Calculated properties

r2SCAN+rVV10 and r2SCAN run on In₂AlAsSe₃ in Cm, No. 8 finished: largest shear thickness coupling k2 = 2.6 %, largest clamped film e31f = 0.24 C/m², largest harvesting figure = 0.63 GPa
DFT (r2SCAN) run on Cu2In2SiS6 in Cc finished: largest shear thickness coupling k2 = 3.4 %, largest clamped film e31f = 0.37 C/m², largest harvesting figure = 1.3 GPa
r2SCAN+rVV10 and r2SCAN run on InSe3 in P1 finished: largest shear thickness coupling k2 = 20.9 %, largest clamped film e31f = 0.80 C/m², largest harvesting figure = 5.2 GPa
DFT (r2SCAN) run on Ca3(BH4)3(BO3) in Cmc21 finished: largest shear thickness coupling k2 = 1.5 %, largest clamped film e31f = 0.20 C/m², largest harvesting figure = 0.55 GPa
DFT (r2SCAN) run on Hg3AsS4Br in P63mc finished: largest shear thickness coupling k2 = 1.6 %, largest clamped film e31f = 0.12 C/m², largest harvesting figure = 0.15 GPa
DFT (r2SCAN) run on InGa₇N₈ in Cm, No. 8 finished: largest shear thickness coupling k2 = 2.7 %, largest clamped film e31f = 0.66 C/m², largest harvesting figure = 4.4 GPa
DFT (r2SCAN) run on ZnGa₂Se₂S₂ in P1, No. 1 finished: largest shear thickness coupling k2 = 0.4 %, largest clamped film e31f = 0.11 C/m², largest harvesting figure = 0.14 GPa
r2SCAN+rVV10 and r2SCAN run on BiInSe2 in R3m finished: largest shear thickness coupling k2 = 12.9 %, largest clamped film e31f = 0.76 C/m², largest harvesting figure = 0.9 GPa
DFT (r2SCAN) run on Ga₂SiS in I-42d, No. 122 finished: largest shear thickness coupling k2 = 2.7 %, largest clamped film e31f = 0.42 C/m², largest harvesting figure = 1.4 GPa
r2SCAN+U and HSE06 run on Mg₂FeTeO₆ in P1, No. 1 finished: largest shear thickness coupling k2 = 2.1 %, largest clamped film e31f = 0.50 C/m², largest harvesting figure = 2.8 GPa
DFT (r2SCAN) run on half-Heusler TaPtGa finished: largest shear thickness coupling k2 = 0.3 %, largest clamped film e31f = 0.26 C/m², largest harvesting figure = 0.33 GPa
DFT (r2SCAN) run on Ti₃O₃N₂ in Cm, No. 8 finished: largest shear thickness coupling k2 = 0.8 %, largest clamped film e31f = 0.72 C/m², largest harvesting figure = 1.1 GPa